Calculated properties

We ran PET-OMAD-S (machine-learned potential) on MgZr6Al in Amm2 and found that its conventional cell volume (48 atoms) is 1005 Å³ and its volume per atom is 20.93 Å³.
When YInF6 in Fm-3m is calculated with DFT (LDA), the conventional cell volume is 581.9 Å³ and the number of atoms in the cell is 32.